First-principles data

K3Ti2TaO8 (P-3m1, #164) | r2SCAN | formation energy -2.87 eV/atom
Pd6Cu2Zn (C2/m) | r2SCAN | formation energy -0.20 eV/atom
Sc4CN (P2/m, #10) | r2SCAN | formation energy -0.99 eV/atom
zincblende CdSe (F-43m, #216) | r2SCAN+rVV10 | formation energy -0.73 eV/atom; vs lab value: CdSe (P63mc): formation enthalpy = -136.1 kJ/mol (298 K)
CoNiW2P4 (P-3m1, #164) | LDA (remark: doubtful: it includes the strain energy of another functional's geometry) | formation energy -0.61 eV/atom
C5H13ClN2O2S (P21/m, #11) | r2SCAN+rVV10 | formation energy -0.37 eV/atom
Mg6GaBi (Amm2, #38) | r2SCAN | formation energy -0.04 eV/atom
NaPbInTe3 (P21/m, #11) | r2SCAN+rVV10 | formation energy -0.57 eV/atom
Li4Ge2F (Cmmm, #65) | r2SCAN | formation energy -1.12 eV/atom
Y4Ti3O12 (R-3, #148) | WC (remark: doubtful: it includes the strain energy of another functional's geometry) | formation energy -3.56 eV/atom
SrSeF6 (C2/m, #12) | r2SCAN | formation energy -2.61 eV/atom
C13H9FO3 (P-1, #2) | r2SCAN+rVV10 | formation energy -0.30 eV/atom
ZrTi2GaC (P4/mmm, #123) | r2SCAN | formation energy -0.67 eV/atom
GaBiS2 (R-3m, #166) | GAM | formation energy -0.26 eV/atom
La3Ni2Cu3 (P-62m, #189) | r2SCAN | formation energy -0.17 eV/atom
HfZr3Pb2As2 (P-6m2, #187) | mBEEF (remark: doubtful: it includes the strain energy of another functional's geometry) | formation energy -0.73 eV/atom